Calculated properties

Compound; Space group; Functional; Result
orthorhombic intermetallic YRh2Bi2; Pmmn, orthorhombic; r2SCAN; "imaginary part of the interband dielectric function at 0.5 eV 38; imaginary part of the interband dielectric function at 0.75 eV 33; imaginary part of the interband dielectric function at 1 eV 31; imaginary part of the interband dielectric function at 1.25 eV 24; imaginary part of the interband dielectric function at 1.5 eV 25; imaginary part of the interband dielectric function at 2 eV 20"
trigonal europium copper zinc phosphide (Eu3Cu2Zn2P4); P-3m1, trigonal; r2SCAN; "imaginary part of the interband dielectric function at 0.5 eV 17; imaginary part of the interband dielectric function at 0.75 eV 11; imaginary part of the interband dielectric function at 1 eV 6.7; imaginary part of the interband dielectric function at 1.25 eV 3.1; imaginary part of the interband dielectric function at 1.5 eV 1.4; imaginary part of the interband dielectric function at 2 eV 5.9"
Ba2AgGa3Al4; P-4m2; r2SCAN; "imaginary part of the interband dielectric function at 0.5 eV 49; imaginary part of the interband dielectric function at 0.75 eV 35; imaginary part of the interband dielectric function at 1 eV 25; imaginary part of the interband dielectric function at 1.25 eV 21; imaginary part of the interband dielectric function at 1.5 eV 22; imaginary part of the interband dielectric function at 2 eV 27"
tetragonal europium rhodium phosphide (EuRh2P2); I4/mmm, tetragonal; r2SCAN; "imaginary part of the interband dielectric function at 3 eV 12; imaginary part of the interband dielectric function at 5 eV 7.4"
tetragonal calcium rhodium copper germanide (Ca2Rh3CuGe4); P-4m2, tetragonal; r2SCAN; "imaginary part of the interband dielectric function at 0.5 eV 105; imaginary part of the interband dielectric function at 0.75 eV 66; imaginary part of the interband dielectric function at 1 eV 37; imaginary part of the interband dielectric function at 1.25 eV 26; imaginary part of the interband dielectric function at 1.5 eV 18; imaginary part of the interband dielectric function at 2 eV 7.4"
hexagonal intermetallic HfTiNi4Al2; P-6m2, hexagonal; r2SCAN; "imaginary part of the interband dielectric function at 0.5 eV 19; imaginary part of the interband dielectric function at 0.75 eV 23; imaginary part of the interband dielectric function at 1 eV 30; imaginary part of the interband dielectric function at 1.25 eV 20; imaginary part of the interband dielectric function at 1.5 eV 13; imaginary part of the interband dielectric function at 2 eV 20"
MnRh; Cmmm; r2SCAN; "imaginary part of the interband dielectric function at 3 eV 23; imaginary part of the interband dielectric function at 5 eV 6.9"
orthorhombic terbium iridium germanide (Tb2Ir3Ge5); Ibam, orthorhombic; r2SCAN; "imaginary part of the interband dielectric function at 0.5 eV 62; imaginary part of the interband dielectric function at 0.75 eV 31; imaginary part of the interband dielectric function at 1 eV 20; imaginary part of the interband dielectric function at 1.25 eV 19; imaginary part of the interband dielectric function at 1.5 eV 19; imaginary part of the interband dielectric function at 2 eV 13"
cubic intermetallic BaCa3Pt; Pm-3m, cubic; r2SCAN; "imaginary part of the interband dielectric function at 3 eV 4.9; imaginary part of the interband dielectric function at 5 eV 3.1"
monoclinic barium silver silicide (BaAg3Si2); C2/m, monoclinic; r2SCAN; "imaginary part of the interband dielectric function at 3 eV 9.6; imaginary part of the interband dielectric function at 5 eV 7.0"
orthorhombic scandium rhodium phosphide (Sc3Rh4P4); Immm, orthorhombic; r2SCAN; "imaginary part of the interband dielectric function at 0.5 eV 34; imaginary part of the interband dielectric function at 0.75 eV 23; imaginary part of the interband dielectric function at 1 eV 18; imaginary part of the interband dielectric function at 1.25 eV 19; imaginary part of the interband dielectric function at 1.5 eV 18; imaginary part of the interband dielectric function at 2 eV 18"
CaNiIrGa2; I-4m2; r2SCAN; "imaginary part of the interband dielectric function at 3 eV 9.8; imaginary part of the interband dielectric function at 5 eV 4.8"